Calculated properties

When Ga3BP3Sb in Amm2 is calculated with rev-vdW-DF2, the volume of the unit cell is 319.4 Å³, the number of atoms in the cell is 16 and the volume per atom is 19.96 Å³.
When BaNiSi2 in R3m is calculated with PBEsol, the unit cell volume (hexagonal axes, Z = 3) is 242.5 Å³.
We ran PBEsol on HfZrN2 in P-6m2 and found that its unit cell volume is 46.39 Å³ and its number of formula units Z is 1.
We ran PBE on AlIn3Sb2As2 in Pm and found that its cell volume (8 atoms) is 252.4 Å³.
When UCo2Ge2 in I4/mmm is calculated with SevenNet-l3i5 (machine-learned potential), the cell volume V is 157.6 Å³, the number of atoms in the cell is 10 and the volume per atom is 15.76 Å³.
When WC-type MoN in P-6m2 is calculated with TPSS, the cell volume V is 20.39 Å³ and the number of atoms in the cell is 2.
We ran MACE-MPA-0 (machine-learned potential) on MgZn2O3 in Cmc21 and found that its cell volume V is 295.1 Å³ and its number of atoms in the cell is 24.
We ran PBE on Dy3Co8Sn4 in P63mc and found that its cell volume V (Z = 2) is 510.0 Å³.
When 1T-PtTe2 is calculated with HSE12+SOC, the cell volume V is 77.34 Å³ and the number of atoms in the cell is 3.
We ran r2SCAN+D4 on Y2Ge3Cl12 in P-3 and found that its unit cell volume is 472.3 Å³ and its number of atoms in the cell is 17.
We ran PET-OMat-S (machine-learned potential) on TaAu2Al in P63/mmc and found that its unit cell volume (8 atoms) is 143.6 Å³.
When hexagonal close-packed W is calculated with PBE, the unit-cell volume (2 atoms) is 33.11 Å³.
We ran r2SCAN+rVV10 on Heusler HoCu2In and found that its cell volume V is 277.0 Å³ and its number of atoms in the cell is 16.
When Ta2SiGe3 in C2 is calculated with PBEsol, the unit cell volume is 186.3 Å³ and the number of formula units Z is 2.
We ran r2SCAN on Y4SnGeN in Cmcm and found that its conventional cell volume (Z = 4) is 671.7 Å³ and its volume per atom is 23.99 Å³.
When Hg3ZrSe2F6 in P-3m1 is calculated with r2SCAN, the volume of the conventional unit cell (12 atoms) is 233.2 Å³.
When Cu2ZnBr4 in P-42m is calculated with HISS, the volume of the conventional unit cell (Z = 1) is 181.6 Å³.
When NiRu2Zn in P4/mmm is calculated with MACE-MPA-0 (machine-learned potential), the cell volume (4 atoms) is 52.25 Å³.
When ZrTiV4Mo6 in C2/m is calculated with PET-OMat-S (machine-learned potential), the unit-cell volume is 368.9 Å³ and the number of formula units Z is 2.
We ran rVV10 on HfPbS3Te in P3m1 and found that its unit cell volume is 160.8 Å³, its number of atoms in the cell is 6 and its volume per atom is 26.80 Å³.
We ran PBE+U on Ba3InFeO6 in R-3c and found that its unit cell volume (hexagonal axes) is 1071 Å³ and its number of atoms in the cell is 66.
When Ta4As3P in C2 is calculated with PBEsol, the volume of the unit cell is 267.0 Å³, the number of formula units Z is 2 and the volume per atom is 16.69 Å³.
We ran SCAN on Cu4Al4TeS7 in P1 and found that its unit cell volume is 923.0 Å³ and its number of formula units Z is 3.
We ran PET-OMAD-S (machine-learned potential) on Ba2InTe4 in P21/m and found that its volume of the unit cell is 513.2 Å³ and its number of formula units Z is 2.